1. BaFPZn [No. 129]: r²SCAN heat of formation -2.11 eV/atom
2. CuZn2AlSe4 [I-42m]: r²SCAN heat of formation -0.80 eV/atom
3. Ni3W [No. 223]: LDA (remark: doubtful: it includes the strain energy of another functional's geometry) heat of formation -0.09 eV/atom
4. wurtzite-stannite Cu2S4SiZn: LAK heat of formation -0.72 eV/atom
5. W2MoRu [Fm-3m]: GGA-PBEsol heat of formation 0.17 eV/atom
6. CCuNb2 [No. 194]: r2SCAN+SOC (remark: doubtful: it includes the strain energy of another functional's geometry) heat of formation -0.27 eV/atom
7. Y2Cu3Si [R-3m]: LDA heat of formation -0.38 eV/atom
8. NaBiHf2O6 [Imm2]: HSE heat of formation -2.68 eV/atom
9. Sr2YCu2CoO7 [Fmmm]: r2SCAN+U heat of formation -2.23 eV/atom
10. BiHg2In4 [No. 2]: r²SCAN heat of formation 0.01 eV/atom
11. alamosite (O3PbSi): r2SCAN+rVV10 heat of formation -2.41 eV/atom; vs measured: formation enthalpy -1146 kJ/mol, or -2.375 eV/atom (monoclinic)
12. PdSe [No. 135]: revPBE heat of formation -0.29 eV/atom
13. CaSSeY [No. 99], SL with (m, n) = (2, 2): HSE heat of formation -2.14 eV/atom
14. Ag4LaMg5 [No. 123]: PET-MAD-S 1.6 (machine-learned potential) heat of formation -0.20 eV/atom
15. rhombohedral perovskite AlBiO3: GGA-PBEsol heat of formation -2.21 eV/atom
16. AgPd(IO3)3 [P-1]: GGA-PBE (remark: it relaxed far from the starting structure) heat of formation -0.28 eV/atom